Simulation summary

With DFT-r2SCAN, we obtain for InNp2F8 in C2/m a theoretical electronic band gap of 0.00 eV.
With r2SCAN+rVV10, we obtain for In substituting for Au in LaAuBi in P63/mmc (1 in 12) a substitution energy E_sub of 1.43 eV.
With r2SCAN with HSE06 band edges, we obtain for La replacing Ba (La_{Ba}) in Ba2 Ca1 O6 W1 in I4/m (remark: further charges may be stable) a (+/0) level relative to the valence band maximum of 3.71 eV and a (+/0) level's depth below the conduction band minimum of 0.61 eV.
Calculations on W(110) on Ta-ended TaN(10−12) (tungsten carbide structure) with r2SCAN+rVV10 yield an interfacial work of separation of 4.82 J m⁻², an interfacial work of adhesion (bounded above by 2γ of the metal) of 4.82 J m⁻², an angle of contact of 76.5 degrees and an interface distance d_int of 2.10 Å.
Calculations on SnO2(110) (P42/mnm) with a TiO2(100) (P42/mnm) overlayer, coincidence cell 2 with r2SCAN+rVV10 with HSE06 band edges yield a valence band offset of TiO2 with respect to SnO2 of 0.706 eV and a conduction band offset of TiO2 with respect to SnO2 of 1.23 eV.
With r2SCAN+rVV10, we obtain for amorphous Zn53Sn39Ga8 oxide (remark: a learned potential made the glass; this method failed its lab check; its conductivities tend to be low) an Allen–Feldman thermal conductivity κAF at 300 K of 0.830 W/mK and a thermal diffusivity coefficient at 300 K of 0.315 mm²/s.
Calculations on Ga1 Pd5 Y1 in P4/mmm with DFT-PBEsol yield an incompressibility of 148 GPa.
Calculations on Mg6ZnSb in Amm2 with DFT-r2SCAN yield an average partial charge on magnesium by Bader partitioning of 1.23 e, an average partial charge on zinc by Bader partitioning of -2.25 e and an average partial charge on antimony by Bader partitioning of -2.55 e.
Calculations on CB electrons in B1 ErAs with DFT-HSE06 yield a Seebeck coefficient at 300 K and a carrier concentration of 1e+18 cm⁻³ of -6 μV K⁻¹, a Seebeck coefficient at 300 K and a carrier concentration of 1e+19 cm⁻³ of -6 μV K⁻¹, a Seebeck coefficient at 300 K and a carrier concentration of 1e+20 cm⁻³ of -7 μV K⁻¹ and a Seebeck coefficient at 300 K and a carrier concentration of 1e+21 cm⁻³ of -13 μV K⁻¹.
With r2SCAN+rVV10, we obtain for Ag1 Ni1 P1 S4 in Pna21 a max. atomic moment of 1.33 Bohr magnetons, a net magnetization of 0.00 T and an energy advantage of parallel spin alignment over the best alternative arrangement of -32.7 meV per magnetic atom.
Calculations on P63/mmc BN(0001) on P-6m2 WC(11-20) with r2SCAN+rVV10 (remark: an idealized interface; this method failed its lab check) yield an inverse interfacial capacitance density at fixed ionic positions of -2.9 m²/F and an interface contribution to EOT (frozen ions) of -1.0 Å.
With DFT-r2SCAN, we obtain for Au12 In1 Zn3 in P4/mmm a reflectance at a wavelength of 450 nm of 54 %, a reflectance at a wavelength of 550 nm of 58 %, a reflectance at a wavelength of 633 nm of 70 % and a reflectance at a wavelength of 650 nm of 73 %.
With DFT-r2SCAN, we obtain for Y4Rh2Pt in R-3m a width of the photon-energy range with hyperbolic dispersion of 0.00 eV and an average interband dielectric loss factor ε″ over the 800–2500 nm band of 31.
Calculations on an O vacancy (V_{O}) in Ca1 Hf4 O12 Sr3 in Pm (1b (0.07, 0.5, 0.51)) with r2SCAN with HSE06 band edges (remark: further charges may be stable) yield a 0–0 transition energy for hole capture starting from charge state +1 of 3.58 eV, an average phonon energy for hole capture in charge state +1 of 54 meV and a PL peak position for radiative hole capture by the +1 charge state of 2.61 eV.
With r2SCAN+rVV10, we obtain for the (10-11) surface of PtTe6 in R-3 a γ_surf of 0.39 J m⁻².
Calculations on Ba1 Ca1 Mg1 Sb2 in Cmc21 with r2SCAN+SOC (remark: The undoped crystal's own electrons and holes change the coefficient by 10 μV/K or more up to 10¹⁸ per cm³ at 600 K and up to 10¹⁹ at 900 K, and the second set's often at heavier doping and lower temperature too. Those values hang on the gap, and on giving electrons and holes the same relaxation time. r2SCAN usually makes a gap too narrow. HSE06 gives these bands a gap of 0.63 eV) yield a thermoelectric power of the undoped crystal parallel to the c axis at 300 K of 595 μV K⁻¹, a thermoelectric power of the undoped crystal parallel to the c axis at 600 K of 334 μV K⁻¹ and a thermoelectric power of the undoped crystal parallel to the c axis at 900 K of 240 μV K⁻¹.
With r2SCAN+U+rVV10, we obtain for Bi2 Cl8 Mn1 in C2/m an energy above the convex hull of 15 meV/atom, a theoretical density of 4.53 g/cm3 and an E_form (SOC) of -1.182 eV atom⁻¹.
Calculations on the (101) surface of PdAgSn4 in P4/mmm (11.4 Å film) with DFT-HSE06 (remark: doubtful: it includes the strain energy of another functional's geometry) yield a γ_surf of 0.52 J m⁻².
With r2SCAN+D3(BJ), we obtain for C10H15N3O8 in P1 (at p = 2 GPa) (remark: doubtful) an electron effective mass of 5.62 m_e.
With DFT-r2SCAN, we obtain for C3 In3 Mo2 Zr4 in C2/c an atomic volume of 16.8 Å³ per atom.
With r2SCAN+rVV10 with HSE06 band edges, we obtain for HfO2(001) (P42/nmc) with a LaOF(001) (P4/nmm) overlayer a valence band offset of LaOF with respect to HfO2 of 0.69 eV and a conduction band offset of LaOF with respect to HfO2 of 0.77 eV.
With DFT-r2SCAN, we obtain for V4InB4 in Pmmn a theoretical density of 6.26 g/cm3, an energy relative to competing phases of 98 meV/atom, a cohesive energy of the solid of 5.81 eV atom⁻¹ and a DOS at the Fermi level of 0.42 per eV per atom.
Calculations on YRhIn2 in Cmcm (+0.8% biaxial strain in the (100) plane) with CHGNet 0.3.0 (machine-learned potential) yield a lowest zone-centre optic mode frequency (negative when imaginary) of 40.03 1/cm.
Calculations on C14H13N3O7 in P-1 with r2SCAN+rVV10 yield an energy above the convex hull of 366 meV/atom, a cohesive energy of the solid of 4.93 eV atom⁻¹ and a theoretical density of 1.64 g/cm3.
Calculations on O6 Sr1 Te1 V1 in P-31c (T = 300 K) with DFT-r2SCAN yield a median free path of the heat carriers of 20 nm, a median group speed of heat-conducting phonon modes of 3.0 km s⁻¹ and a median lifetime of heat-carrying phonons of 6.3 ps.
With DFT-r2SCAN, we obtain for Np1 O6 Pu1 Sr2 in P21/c a density of states effective mass for electrons of 8.3 m_e, a CB effective density of states at 300 K of 6e+20 cm⁻³, an energy of the next same-spin conduction band above the lowest conduction band of 0.00 eV, an energy offset to the CBM of the other spin channel of 1.12 eV, a mh* of 4.8 m_e and a m*_DOS,h of 2.5 m_e.
Calculations on Ca2Ag5Zn12 in R-3m with DFT-r2SCAN yield an imaginary part of the interband dielectric function at 3 eV of 7.4 and an imaginary part of the interband dielectric function at 5 eV of 4.3.
With DFT-r2SCAN, we obtain for F1 Gd1 Mo1 O4 in P21/c a theoretical direct gap Eg^dir of 4.32 eV.
Calculations on Ge1 Ti3 in I-4 with DFT-r2SCAN yield an orbital-resolved DOS at EF for Ti 3d (eV⁻¹ per Ti atom) of 0.96, an orbital-resolved DOS at EF for Ge 4s (eV⁻¹ per Ge atom) of 0.011 and an orbital-resolved DOS at EF for Ge 4p (eV⁻¹ per Ge atom) of 0.11.
With DFT-r2SCAN, we obtain for perovskite NaSbO3 a hydrostatic pressure coefficient of the energy gap of 71.8 meV/GPa, a theoretical bandgap volume deformation potential αV of -10.7 eV, a theoretical change in the smallest direct energy gap per unit volumetric strain of -10.7 eV and a B of 149 GPa.
Calculations on CdAlSbS in R3m with r2SCAN+SOC (remark: The undoped crystal's own electrons and holes change the coefficient by 10 μV/K or more up to 10¹⁸ per cm³ at 600 K and up to 10¹⁹ at 900 K, and the second set's often at heavier doping and lower temperature too. Those values hang on the gap, and on giving electrons and holes the same relaxation time. r2SCAN usually makes a gap too narrow. HSE06 gives these bands a gap of 0.83 eV) yield a 300 K conductivity-to-relaxation-time ratio (undoped) of 6.6e-05 ×10¹⁸ per Ω m s, a 600 K conductivity-to-relaxation-time ratio (undoped) of 0.022 ×10¹⁸ per Ω m s and a 900 K conductivity-to-relaxation-time ratio (undoped) of 0.19 ×10¹⁸ per Ω m s.
With r2SCAN+rVV10, we obtain for C6H2CdN2O4 in P21/c an effective electron mass in the b direction of 1.5 m_e.